DFT results

Tl3Zn2MnF9 [P-3m1] was studied in r²SCAN+U, where its sizes of spin moments (with spin-orbit coupling, Mn) equals 4.28 μB. Fe2Ir9Cu [P4/mmm] was studied in DFT-r2SCAN, where its sizes of spin moments (with spin-orbit coupling, Fe) equals 3.17 μB. Y5Ir4Ag [P4/mmm] was studied in DFT-r2SCAN, where its sizes of spin moments (with spin-orbit coupling, Ir) equals 0.22 μB. Tl2NpI2Cl4 [I4/mmm] was studied in r²SCAN+U, where its sizes of spin moments (with spin-orbit coupling, Np) equals 2.74 μB.